Computed values

[rVV10] Y5Pb3 in #193: unit cell volume (Z = 2) = 479.2 Å³